Computed values

Tl3VSe2S2 (space group Fmm2) by r²SCAN+SOC => enthalpy of mixing ΔH_mix from the I4̄3m end members Tl₃VS₄ and Tl₃VSe₄ -1.602 meV per atom